Computed values

Compound	Space group	Case	Method	Result	measured
Pd2S3	Pmmn	-	HSE06 hybrid DFT	calculated band gap 1.07 eV	-
tetragonal Ga1 Ge3 Rh4 Sr2	P-4m2, #115	-	r2SCAN meta-GGA	small-sphere absorption in water over the 400–700 nm range 24 μm²/μm³; small-sphere absorption in water over the 700–1350 nm range 5.3 μm²/μm³	-
monoclinic Al1 Si1 Ta1	P21/m, #11	under biaxial strain of +1.5% in the (010) plane, other dimensions fixed	CHGNet 0.3.0 (machine-learned potential)	strain energy per atom 5.779 meV/atom; half-trace of the in-plane stress tensor (compression negative) 3.805 GPa	-
AuAg5	Pm	-	DFT (PBEsol)	V/N 16.8 Å³ per atom	-
rhombohedral O8 Pb1 Rb2 Se2	R-3m, #166	conduction electrons	HSE06 + SOC	Seebeck coefficient at 900 K and a carrier concentration of 1e+18 cm⁻³ -672 μV K⁻¹; Seebeck coefficient at 900 K and a carrier concentration of 1e+19 cm⁻³ -475 μV K⁻¹; Seebeck coefficient at 900 K and a carrier concentration of 1e+20 cm⁻³ -281 μV K⁻¹; Seebeck coefficient at 900 K and a carrier concentration of 1e+21 cm⁻³ -113 μV K⁻¹	-
cubic Cs2 F6 Sn1	Fm-3m, #225	-	PET-MAD-S 1.6+D3(BJ) (machine-learned potential)	polycrystalline longitudinal sound velocity 3.155 km/s; polycrystalline transverse sound velocity 2.058 km/s; elastic Debye temperature θD 244.2 K	-
rhombohedral As3 Se2	R-3m, #166	-	r2SCAN+rVV10	average volume of arsenic atoms by Bader partitioning 20.4 Å^3; average volume of selenium atoms by Bader partitioning 25.6 Å^3	-
orthorhombic Ni1 Pd6 Zn5	Cmmm, #65	-	r2SCAN meta-GGA	Pd–Zn nearest-neighbor distance 2.58 Å; Ni–Pd nearest-neighbor distance 2.62 Å	-
cubic F10 Rb1 Sm3	Fm-3m, #225	-	r2SCAN meta-GGA	highest phonon frequency ω_max 529 cm^-1; frequency of the uppermost LO branch as q → 0 529 cm^-1; mean phonon frequency 233 cm^-1; Debye temperature from the mean lattice vibrational frequency 447 K; width of the widest forbidden frequency range between phonon bands 67 cm^-1; zero-point vibrational energy (ZPVE) 43.3 meV/atom	-
orthorhombic Ca2 Cu1 Mn1 Si2 Zn2	Pmmn, #59	-	r2SCAN meta-GGA	bulk elastic modulus 66 GPa	-
cubic Sn1 V3	Pm-3n, #223	(111) slab, half a plane of Sn termination above 3 V	r2SCAN meta-GGA	outward relaxation of surface Sn atoms relative to the slab center -0.04 Å	-
rhombohedral Ca3 Mn1 N8 Nb3	R-3m, #166	-	r2SCAN meta-GGA	average volume of calcium atoms by Bader partitioning 11.5 Å^3; average volume of manganese atoms by Bader partitioning 7.8 Å^3; average volume of niobium atoms by Bader partitioning 10.1 Å^3; average volume of nitrogen atoms by Bader partitioning 14.1 Å^3	-
tetragonal Ag1 Al3 As2 Se2	P-4m2, #115	positive charge carriers (holes)	r2SCAN + SOC	Seebeck coefficient at 900 K and a carrier concentration of 1e+18 cm⁻³ 756 μV K⁻¹; Seebeck coefficient at 900 K and a carrier concentration of 1e+19 cm⁻³ 558 μV K⁻¹; Seebeck coefficient at 900 K and a carrier concentration of 1e+20 cm⁻³ 361 μV K⁻¹; Seebeck coefficient at 900 K and a carrier concentration of 1e+21 cm⁻³ 168 μV K⁻¹	-
cotunnite HfO2	Pnma	-	r2SCAN meta-GGA	energy above the convex hull 116 meV/atom; cohesion energy 7.70 eV atom⁻¹; mass density 11.76 g/cm3; DFT+SOC formation energy -3.680 eV atom⁻¹	HfO2 (monoclinic, P21/c): cohesive energy 7.81 eV per atom (atomization enthalpy at 298 K, thermochemical cycle); HfO2 (phase not stated): density 10.2 g/cm³, formation enthalpy -1113 kJ/mol (298 K)
monoclinic Ba3 Ca4 Sr2	C2/m, #12	-	r2SCAN meta-GGA	V/N 53.6 Å³ per atom	-
ScNi4Sb	F-43m	-	r2SCAN meta-GGA	wavelength at the reflectance minimum 670 nm; R_min at the reflectivity dip 58 %	-
monoclinic At1 Br2 Sb1	C2/m, #12	-	r2SCAN+rVV10	calculated minimum direct band gap 1.86 eV; calculated Eg^SOC 1.47 eV; calculated smallest direct gap including spin–orbit coupling (SOC) 1.52 eV	-
BaAgSeF	P4/nmm	Se 3d5/2 core level	HSE06 hybrid DFT	core-level binding energy referenced to the VBM 52.45 eV	-
K2N3	Fdd2	-	r2SCAN+rVV10	real relative permittivity (n² − k²) at 633 nm -0.22; imaginary part of the dielectric function at 633 nm 3.0	-
LaIn2Pb	P4/mmm	-	r2SCAN meta-GGA	La-site Vzz 0.70 ×10²¹ V/m²; EFG asymmetry parameter η at the La site 0.00; absolute value of eQV_zz/h at the lanthanum nucleus 3.51 MHz; highest nuclear quadrupole resonance frequency of lanthanum 0.752 MHz; In-site Vzz 9.57 ×10²¹ V/m²; EFG asymmetry parameter η at the In site 0.36	-
SiO2(100) [P41212]/SrCN2(01-12) stack	-	-	r2SCAN+rVV10	minimum distance across the interface d_min 1.72 Å	-
tetragonal Ca1 La3	P4/mmm, #123	-	r2SCAN meta-GGA	ΔEf 0.02 eV atom⁻¹	-
NbOF3	P-421m	-	r2SCAN+rVV10 shifted to the HSE06 gap	photon energy hν at the 1 per micron onset of direct absorption 5.76 eV; calculated E_onset − Eg 0.23 eV; photon energy hν at the 10 per micron onset of direct absorption 5.81 eV; optical absorption coefficient for vertical transitions at a wavelength of 589 nm 0.00 per μm; ideal solar cell efficiency for a 0.5 μm thick absorber with direct absorption only 0.0 %	-
Ca4Sb2S	I-42d	-	r2SCAN+rVV10 and r2SCAN	frequency of the strongest IR mode 200 cm^-1; IR intensity of the most intense mode 476 km/mol; total infrared absorption intensity 2753 km/mol; highest longitudinal-optic (LO) polar mode frequency 257 cm^-1	-